First-principles data

With DFT-PBEsol, we obtain for the tin nitride SnN₃ (space group R-3m) a lowest zone-center optical phonon frequency (negative if imaginary) of 110.1 1/cm. Calculations on ordered Cd₀.₅Mg₀.₅S₀.₅Se₀.₅ (space group P3m1) with DFT-PBEsol yield an electron effective mass m* of 0.16 m₀. Calculations on Ruddlesden–Popper Li₂SrNb₂O₇ (space group I4/mmm) with DFT-r2SCAN yield a mass density of 4.70 g/cm^3, a formation energy ΔEcp relative to the most competing phases of 11 meV/atom and a cohesive energy per atom of 6.06 eV/atom. With DFT-r2SCAN, we obtain for the scandium zirconium oxide Sc₂Zr₂O₇ (space group Cm) a mass density of 4.97 g/cm^3, a formation energy ΔEcp relative to the most competing phases of 50 meV/atom and a cohesive energy per atom of 7.32 eV/atom. Calculations on the magnesium niobium oxide Mg₃Nb₆O₁₁ (space group P-3m1) with DFT-PBE yield a mass density of 5.55 g/cm^3, a formation energy ΔEcp relative to the most competing phases of -31 meV/atom and a cohesive energy per atom of 6.47 eV/atom. With DFT-PBEsol, we obtain for the rubidium calcium silver telluride RbCaAg₂Te₄ (space group I4mm) a product λ⟨ω²⟩ of EPC constant and mean square phonon frequency of 33 meV² and a logarithmically averaged phonon energy ħω_log of 7.8 meV. With DFT-HSE06, we obtain for KNaSn2Br6 (space group R3) a calculated Eg of 2.77 eV. With DFT-r2SCAN, we obtain for Rb2PO3F (space group Pnma) a magnetic moment of 0.00 Bohr magnetons per atom. With DFT-r2SCAN, we obtain for Cs2NaInF6 (space group Fm-3m) a formation energy of -3.02 eV/atom. Calculations on SrCu (space group P63/mmc) with vdW-DF-cx yield a mass density of 4.18 g/cm^3, a formation energy ΔEcp relative to the most competing phases of -27 meV/atom and a DOS at EF of 0.57 per eV per atom. Calculations on Lu2GaAlO6 (space group R3) with DFT-PBEsol (remark: doubtful) yield a hole conductivity effective mass (directional harmonic mean) of 1.771 m₀. With DFT-r2SCAN, we obtain for Ca₂YGe₂Si₂ (space group P-4m2) a magnetic moment of 0.07 Bohr magnetons per atom.